Calculated properties

## Tb4PtGa12 (space group No. 229)
r²SCAN results
platinum electric field gradient (V_zz): 0.00 ×10²¹ V/m²

## Rb3NaMnCl6 (space group No. 166)
r2SCAN+U+rVV10 results
rubidium electric field gradient (V_zz): -5.88 ×10²¹ V/m²
electric field gradient asymmetry η at the rubidium nucleus: 0.67
Rb quadrupolar coupling magnitude: 19.0 MHz
highest ν_NQR(Rb): 10.2 MHz
sodium electric field gradient (V_zz): -0.36 ×10²¹ V/m²
electric field gradient asymmetry η at the sodium nucleus: 0.00

## Hf6CrSb2 (space group No. 189)
r²SCAN results
chromium electric field gradient (V_zz): 4.74 ×10²¹ V/m²
electric field gradient asymmetry η at the chromium nucleus: 0.00
Cr quadrupolar coupling magnitude: 17.2 MHz
highest ν_NQR(Cr): 8.60 MHz
antimony electric field gradient (V_zz): -0.54 ×10²¹ V/m²
electric field gradient asymmetry η at the antimony nucleus: 0.00

## Sr2GaBiSb (space group No. 59)
r2SCAN+rVV10 results
antimony electric field gradient (V_zz): 21.6 ×10²¹ V/m²
electric field gradient asymmetry η at the antimony nucleus: 0.38
Sb quadrupolar coupling magnitude: 284 MHz
highest ν_NQR(Sb): 82.8 MHz

## FrAs2S4 (space group No. 2)
r2SCAN+rVV10 results
francium electric field gradient (V_zz): -12.2 ×10²¹ V/m²
electric field gradient asymmetry η at the francium nucleus: 0.69

## Ag2SnTe3 (space group No. 44)
r2SCAN+rVV10 results
silver electric field gradient (V_zz): 2.82 ×10²¹ V/m²
electric field gradient asymmetry η at the silver nucleus: 0.38
tin electric field gradient (V_zz): -10.2 ×10²¹ V/m²
electric field gradient asymmetry η at the tin nucleus: 0.59

## Al2SnTe (space group No. 122)
r2SCAN+rVV10 results
tellurium electric field gradient (V_zz): 0.93 ×10²¹ V/m²
electric field gradient asymmetry η at the tellurium nucleus: 0.00

## Aurivillius-phase lead bismuth niobate (space group No. 36)
r²SCAN results
niobium electric field gradient (V_zz): 5.47 ×10²¹ V/m²
electric field gradient asymmetry η at the niobium nucleus: 0.69
Nb quadrupolar coupling magnitude: 42.3 MHz
highest ν_NQR(Nb): 6.78 MHz

## Cr7TiO12 (space group No. 1)
r2SCAN+U results
titanium electric field gradient (V_zz): 6.36 ×10²¹ V/m²
electric field gradient asymmetry η at the titanium nucleus: 0.09
Ti quadrupolar coupling magnitude: 38.0 MHz
highest ν_NQR(Ti): 8.13 MHz

## Zr3BiTe (space group P21/m)
r2SCAN+rVV10 results
bismuth electric field gradient (V_zz): 14.8 ×10²¹ V/m²
electric field gradient asymmetry η at the bismuth nucleus: 0.50
Bi quadrupolar coupling magnitude: 152 MHz
highest ν_NQR(Bi): 24.7 MHz
tellurium electric field gradient (V_zz): 4.62 ×10²¹ V/m²
electric field gradient asymmetry η at the tellurium nucleus: 0.41

## Cu6CoF12 (space group No. 2)
r2SCAN+U results
cobalt electric field gradient (V_zz): 9.32 ×10²¹ V/m²
electric field gradient asymmetry η at the cobalt nucleus: 0.45
Co quadrupolar coupling magnitude: 94.7 MHz
highest ν_NQR(Co): 19.9 MHz

## NaAg2GeF8 (space group P2/m)
r2SCAN+rVV10 results
germanium electric field gradient (V_zz): 5.21 ×10²¹ V/m²
electric field gradient asymmetry η at the germanium nucleus: 0.30
Ge quadrupolar coupling magnitude: 24.7 MHz
highest ν_NQR(Ge): 4.08 MHz

## CuZnI3 (space group P-1)
r2SCAN+rVV10 results
copper electric field gradient (V_zz): -1.97 ×10²¹ V/m²
electric field gradient asymmetry η at the copper nucleus: 0.45
Cu quadrupolar coupling magnitude: 10.5 MHz
highest ν_NQR(Cu): 5.43 MHz
zinc electric field gradient (V_zz): 3.79 ×10²¹ V/m²
electric field gradient asymmetry η at the zinc nucleus: 0.11

## AgCuScCl6 (space group C2/c)
r2SCAN+U results
silver electric field gradient (V_zz): -6.93 ×10²¹ V/m²
electric field gradient asymmetry η at the silver nucleus: 0.16
copper electric field gradient (V_zz): -15.9 ×10²¹ V/m²
electric field gradient asymmetry η at the copper nucleus: 0.00
Cu quadrupolar coupling magnitude: 84.6 MHz
highest ν_NQR(Cu): 42.3 MHz

## tetrabasic lead sulfate (Pb5O4(SO4))
r²SCAN results
sulfur electric field gradient (V_zz): -1.11 ×10²¹ V/m²
electric field gradient asymmetry η at the sulfur nucleus: 0.49
S quadrupolar coupling magnitude: 1.86 MHz
highest ν_NQR(S): 0.965 MHz

## MnRuSn4 (space group No. 140)
r²SCAN results
manganese electric field gradient (V_zz): -6.63 ×10²¹ V/m²
electric field gradient asymmetry η at the manganese nucleus: 0.00
Mn quadrupolar coupling magnitude: 52.9 MHz
highest ν_NQR(Mn): 15.9 MHz
ruthenium electric field gradient (V_zz): -0.65 ×10²¹ V/m²
electric field gradient asymmetry η at the ruthenium nucleus: 0.00

## Sr3Ag2Sn4 (space group No. 12)
r²SCAN results
silver electric field gradient (V_zz): 10.4 ×10²¹ V/m²
electric field gradient asymmetry η at the silver nucleus: 0.01

## La2RhPt7P (space group No. 38)
r²SCAN results
phosphorus electric field gradient (V_zz): 4.51 ×10²¹ V/m²
electric field gradient asymmetry η at the phosphorus nucleus: 0.74

## La3Fe7Ga2 (space group R-3m)
r²SCAN results
gallium electric field gradient (V_zz): -6.31 ×10²¹ V/m²
electric field gradient asymmetry η at the gallium nucleus: 0.00
Ga quadrupolar coupling magnitude: 26.1 MHz
highest ν_NQR(Ga): 13.0 MHz

## Ra2CoReO6 (space group Fm-3m)
r2SCAN+U results
radium electric field gradient (V_zz): -4.88 ×10²¹ V/m²
electric field gradient asymmetry η at the radium nucleus: 0.00
cobalt electric field gradient (V_zz): 8.11 ×10²¹ V/m²
electric field gradient asymmetry η at the cobalt nucleus: 0.00
Co quadrupolar coupling magnitude: 82.4 MHz
highest ν_NQR(Co): 17.6 MHz

## VNiPt4 (space group No. 65)
r²SCAN results
vanadium electric field gradient (V_zz): -1.01 ×10²¹ V/m²
electric field gradient asymmetry η at the vanadium nucleus: 0.47
V quadrupolar coupling magnitude: 1.27 MHz
highest ν_NQR(V): 0.266 MHz
nickel electric field gradient (V_zz): 2.26 ×10²¹ V/m²

## Hf2Cr3Ir (space group No. 194)
r²SCAN results
chromium electric field gradient (V_zz): 1.29 ×10²¹ V/m²
electric field gradient asymmetry η at the chromium nucleus: 0.70

## KLiMoO4·H2O (space group No. 61)
r²SCAN results
potassium electric field gradient (V_zz): -0.64 ×10²¹ V/m²
electric field gradient asymmetry η at the potassium nucleus: 0.88
K quadrupolar coupling magnitude: 0.936 MHz
highest ν_NQR(K): 0.525 MHz
lithium electric field gradient (V_zz): -0.052 ×10²¹ V/m²
electric field gradient asymmetry η at the lithium nucleus: 0.36

## Ni6PdO8 (space group No. 225)
r2SCAN+U results
nickel electric field gradient (V_zz): -0.63 ×10²¹ V/m²
electric field gradient asymmetry η at the nickel nucleus: 0.97
Ni quadrupolar coupling magnitude: 2.48 MHz
highest ν_NQR(Ni): 1.42 MHz

## La3Pd3Au2 (space group No. 189)
r²SCAN results
lanthanum electric field gradient (V_zz): -4.36 ×10²¹ V/m²
electric field gradient asymmetry η at the lanthanum nucleus: 0.24
La quadrupolar coupling magnitude: 21.7 MHz
highest ν_NQR(La): 4.62 MHz
palladium electric field gradient (V_zz): -20.7 ×10²¹ V/m²
electric field gradient asymmetry η at the palladium nucleus: 0.55

## Sr4Ca3Rh2 (space group C2/m)
r²SCAN results
rhodium electric field gradient (V_zz): 2.87 ×10²¹ V/m²
electric field gradient asymmetry η at the rhodium nucleus: 0.81

## lacroixite (NaAl(PO4)F)
r²SCAN results
sodium electric field gradient (V_zz): 1.57 ×10²¹ V/m²
electric field gradient asymmetry η at the sodium nucleus: 0.33
Na quadrupolar coupling magnitude: 3.94 MHz
highest ν_NQR(Na): 2.01 MHz
aluminum electric field gradient (V_zz): 1.36 ×10²¹ V/m²
electric field gradient asymmetry η at the aluminum nucleus: 0.67

## Cs2SCl4 (space group No. 139)
r2SCAN+rVV10 results
cesium electric field gradient (V_zz): -5.16 ×10²¹ V/m²
electric field gradient asymmetry η at the cesium nucleus: 0.00
Cs quadrupolar coupling magnitude: 0.428 MHz
highest ν_NQR(Cs): 0.092 MHz
sulfur electric field gradient (V_zz): -49.3 ×10²¹ V/m²
electric field gradient asymmetry η at the sulfur nucleus: 0.00

## Zr2GaBi3 (space group No. 115)
r²SCAN results
zirconium electric field gradient (V_zz): 1.57 ×10²¹ V/m²
electric field gradient asymmetry η at the zirconium nucleus: 0.33
Zr quadrupolar coupling magnitude: 6.68 MHz
highest ν_NQR(Zr): 1.97 MHz
gallium electric field gradient (V_zz): -11.0 ×10²¹ V/m²
electric field gradient asymmetry η at the gallium nucleus: 0.00

## Lu3Co (space group No. 62)
r²SCAN results
cobalt electric field gradient (V_zz): -4.08 ×10²¹ V/m²
electric field gradient asymmetry η at the cobalt nucleus: 0.97
Co quadrupolar coupling magnitude: 41.4 MHz
highest ν_NQR(Co): 7.98 MHz

## TlPuV2O8 (space group No. 12)
r2SCAN+U results
thallium electric field gradient (V_zz): -7.58 ×10²¹ V/m²
electric field gradient asymmetry η at the thallium nucleus: 0.26
vanadium electric field gradient (V_zz): -3.05 ×10²¹ V/m²
electric field gradient asymmetry η at the vanadium nucleus: 0.67
V quadrupolar coupling magnitude: 3.83 MHz
highest ν_NQR(V): 0.783 MHz

## potassium hexafluoroiridate(V) (KIrF6) (space group No. 148)
r²SCAN results
potassium electric field gradient (V_zz): 1.06 ×10²¹ V/m²
electric field gradient asymmetry η at the potassium nucleus: 0.57
K quadrupolar coupling magnitude: 1.55 MHz
highest ν_NQR(K): 0.815 MHz
fluorine electric field gradient (V_zz): 17.9 ×10²¹ V/m²
electric field gradient asymmetry η at the fluorine nucleus: 0.40